Calculated properties

formula	symmetry	functional	remark	result
Zr2TiO6	P2/c, monoclinic	r²SCAN+rVV10	-	theoretical direct gap E_g^dir 3.66 eV
K3LuGe2O7	P6_3/mmc, hexagonal	hybrid DFT (HSE06)	-	theoretical direct gap E_g^dir 4.83 eV; theoretical band gap with SOC 4.76 eV
K2LaNpTe4	P2/m, monoclinic	hybrid DFT (HSE06)	-	theoretical direct gap E_g^dir 1.61 eV
Ra2MgP2	Cmc2_1, orthorhombic	hybrid DFT (HSE06)	-	theoretical direct gap E_g^dir 1.43 eV; theoretical band gap with SOC 1.39 eV; theoretical min. direct gap (incl. SOC) 1.39 eV
Sm2Bi2Ti3O12	I4/mmm, tetragonal	hybrid DFT (HSE06)	4f levels left out	theoretical direct gap E_g^dir 4.04 eV; theoretical band gap with SOC 3.62 eV
CaBi2RuO8	P2/m, monoclinic	hybrid DFT (HSE06)	-	theoretical direct gap E_g^dir 0.20 eV
NaAgPdSe2	Cmc2_1, orthorhombic	hybrid DFT (HSE06)	-	theoretical direct gap E_g^dir 1.41 eV; theoretical band gap with SOC 0.52 eV
BaTe2	C2/c, monoclinic	r²SCAN+rVV10	-	theoretical direct gap E_g^dir 0.64 eV; theoretical band gap with SOC 0.44 eV